{"formula": "BeCdSnO4", "sg": "I-4", "xc": "TM", "unit cell volume [Å³]": 185.9, "number of formula units Z": 2, "volume per atom [Å³]": 13.28}
{"formula": "tetragonal Sn3PbSeS3", "sg": "P4/mmm, No. 123", "xc": "r²SCAN", "unit cell volume (Z = 1) [Å³]": 206.4, "volume per atom [Å³]": 25.80}
{"formula": "tetragonal LaOsC", "sg": "P42/mmc, No. 131", "xc": "PBE", "unit cell volume (Z = 2) [Å³]": 114.2, "volume per atom [Å³]": 19.03}
{"formula": "bixbyite Al2O3", "xc": "r²SCAN", "unit cell volume (Z = 16) [Å³]": 701.6, "volume per atom [Å³]": 8.770}
{"formula": "tetragonal TbNi2B2C", "sg": "I4/mmm, No. 139", "xc": "PBEsol", "unit cell volume [Å³]": 125.8, "number of formula units Z": 2, "volume per atom [Å³]": 10.48}
{"formula": "rhombohedral Au2In2C3", "sg": "R3m, No. 160", "xc": "PET-MAD-S 1.6 (machine-learned potential)", "unit cell volume (hexagonal axes) [Å³]": 351.0, "number of atoms in the cell": 21}
{"formula": "trigonal Zr2S2SeTe", "sg": "P3m1, No. 156", "xc": "BEEF-vdW", "unit cell volume [Å³]": 164.8, "number of formula units Z": 1}
{"formula": "tetragonal VNi2Ga", "sg": "P4/mmm, No. 123", "xc": "PBEsol", "unit cell volume (4 atoms) [Å³]": 47.12}
{"formula": "tetragonal Th4AlSn", "sg": "I422, No. 97", "xc": "r²SCAN", "unit cell volume [Å³]": 358.9, "number of formula units Z": 2}
{"formula": "monoclinic Bi2CTe", "sg": "Cm, No. 8", "xc": "SevenNet-l3i5 (machine-learned potential)", "unit cell volume (8 atoms) [Å³]": 199.7}
{"formula": "IrS2", "sg": "Pnma", "xc": "r2SCAN0", "unit cell volume [Å³]": 394.1, "number of atoms in the cell": 24, "volume per atom [Å³]": 16.42}
{"formula": "orthorhombic MgSc2SnN4", "sg": "Pmm2, No. 25", "xc": "PET-MAD-S 1.6 (machine-learned potential)", "unit cell volume (8 atoms) [Å³]": 106.8}
{"formula": "monoclinic C6H4BCl3N2Te", "sg": "C2/m, No. 12", "xc": "r2SCAN+D3(BJ)", "unit cell volume (68 atoms) [Å³]": 996.5}
{"formula": "Sn3Ge3C2", "sg": "R3m", "xc": "HSE06", "unit cell volume (hexagonal axes) [Å³]": 456.8, "number of formula units Z": 3}
{"formula": "Ta2O5", "sg": "Pmmn", "xc": "r²SCAN", "unit cell volume [Å³]": 193.4, "number of atoms in the cell": 14}
{"formula": "monoclinic CdSiS3", "sg": "Pc, No. 7", "xc": "r²SCAN", "unit cell volume (Z = 4) [Å³]": 485.4}